DFT results

| compound | symmetry | functional | result |
|---|---|---|---|
| LuNiAl2 | Cmcm, #63 | GGA-PBEsol | unit cell volume 264.6 Å³; number of formula units Z 4; volume per atom 16.54 Å³ |
| LaAl2Sn2 | Fmmm, #69 | mBEEF | volume of the conventional unit cell (Z = 4) 494.2 Å³ |
| BiSbSeTe2 | P2/m, #10 | PBE+D3 | volume of the unit cell (10 atoms) 317.1 Å³ |
| TlCu4Ga3Cl16 | C222 | PBE0 | cell volume (Z = 2) 1346 Å³; volume per atom 28.05 Å³ |
| Nb2Ti3N5 | Immm | PET-OMat-S (machine-learned potential) | unit cell volume 204.0 Å³; number of atoms in the cell 20 |
| layered hexagonal aluminium nitride | - | GGA-PBE | unit cell volume 39.78 Å³; number of atoms in the cell 4 |
| In3AlNSb3 | Amm2, #38 | r²SCAN | cell volume V 449.1 Å³; number of formula units Z 2; volume per atom 28.07 Å³ |
| Lu2GaTe | R-3m, #166 | PET-MAD-S 1.6 (machine-learned potential) | volume of the unit cell (hexagonal axes) 312.0 Å³; number of atoms in the cell 12; volume per atom 26.00 Å³ |
| RhAl2 | Pnma, #62 | r²SCAN | unit cell volume 174.4 Å³; number of atoms in the cell 12 |
| La2PdCu | Amm2, #38 | r²SCAN | unit-cell volume 204.1 Å³; number of formula units Z 2 |
| Ir3PtB4 | P63/mmc | r²SCAN | unit-cell volume (16 atoms) 169.1 Å³ |
| Lu2Be2CoGaO8 | P21/c, #14 | r²SCAN | volume of the unit cell (Z = 2) 288.7 Å³ |
| witherite (BaCO3) | Pnma | r²SCAN | volume of the conventional unit cell (20 atoms) 309.8 Å³ |
| Th2MnN3 | C2/m | r²SCAN | unit cell volume (12 atoms) 173.8 Å³; volume per atom 14.49 Å³ |
| RbSbTe2 | I-4m2, #119 | r2SCAN+rVV10 | volume of the conventional unit cell 1212 Å³; number of formula units Z 8 |
| La2NiCu3Sb4 | P-4m2, #115 | r²SCAN | cell volume V 214.9 Å³; number of atoms in the cell 10 |